Calculations on C10H8CdN2O4S (P-421m) with r²SCAN+rVV10 yield a mh* (ab plane) of 1.4 m₀. Calculations on HfO4Zr (P21/c, no. 14) with DFT-r2SCAN yield a hole effective mass at 33° from the a axis of 1.9 m₀, a b-axis hole effective mass of 1.9 m₀ and a hole eff. mass (33° from ab-plane normal) of 2.2 m₀. Calculations on Bi2K3PmSe6 (C2/m, no. 12) with r²SCAN+rVV10 yield an a-axis hole effective mass of 0.65 m₀ and a b-axis hole effective mass of 0.65 m₀. Calculations on BaNaO4V (Cmcm, no. 63) with DFT-r2SCAN yield an a-axis hole effective mass of 1.7 m₀, a b-axis hole effective mass of 2.9 m₀ and a hole eff. mass (c direction) of 4.0 m₀. Calculations on Ni2O16P4Sr2Zn (P1, no. 1) with r²SCAN+U yield a hole effective mass at 3° from the a axis of 6.7 m₀, an effective mass of holes at 20° to the b-axis of 12 m₀ and a hole eff. mass (17° from ab-plane normal) of 44 m₀. Calculations on Ca6Ni5O15 (P21, no. 4) with r²SCAN+U yield a hole effective mass at 26° from the a axis of 23 m₀. Calculations on Be2GeO7Pm2 (P-421m, no. 113) with DFT-r2SCAN yield a mh* (ab plane) of 24 m₀ and a hole eff. mass (c direction) of 9.0 m₀. Calculations on Cl2FOP (P21/c, no. 14) with r²SCAN+rVV10 yield a b-axis hole effective mass of 7.5 m₀, an effective hole mass 6° away from the [10−1] direction of 14 m₀ and an effective hole mass 4° away from the [101] direction of 33 m₀. Calculations on F6RbRe (R-3m, no. 166) with DFT-r2SCAN yield a mh* (ab plane) of 24 m₀ and a hole eff. mass (c direction) of 35 m₀. With r²SCAN+U, we obtain for AlCl6NaV (P-31c, no. 163) a mh* (ab plane) of 19 m₀ and a hole eff. mass (c direction) of 40 m₀. With r²SCAN+rVV10, we obtain for C17H18OS2 (Iba2, no. 45) a hole eff. mass (c direction) of 3.4 m₀, an a-axis hole effective mass of 18 m₀ and a b-axis hole effective mass of 38 m₀. With DFT-r2SCAN, we obtain for As6Ca5Si2 (Pbam, no. 55) a hole eff. mass (c direction) of 0.18 m₀, a b-axis hole effective mass of 2.1 m₀ and an a-axis hole effective mass of 7.5 m₀.